Calculated properties

Within r2SCAN+SOC, Bi₂Cd₂NaK in P4mm is found to have a unit-cell volume of 191.8 Å³, a number of formula units Z of 1 and a volume per atom of 31.97 Å³.
MnCoPt in Cm was studied in DFT-r2SCAN, where its unit-cell volume (12 atoms) equals 170.2 Å³.
FePd in P6̄m2 was studied in LAK, where its unit-cell volume (Z = 1) equals 29.41 Å³.
Mo₂RbBr₄Cl₃ in C2 was studied in r2SCAN+rVV10, where its unit-cell volume equals 546.4 Å³ and its number of formula units Z equals 2.
ZrMgK₂SeS₃ in Pm was studied in DFT-r2SCAN, where its unit-cell volume equals 190.9 Å³ and its number of formula units Z equals 1.
Within r2SCAN+rVV10, InO₂F₄ in C2/m is found to have a unit-cell volume (14 atoms) of 167.9 Å³.
Within PBE0, SnHgCuNaS₄ in I4̄ is found to have a unit-cell volume (Z = 2) of 383.9 Å³.
Within r2SCAN+rVV10, RbB2F7 in Cm is found to have a unit-cell volume (Z = 2) of 274.2 Å³.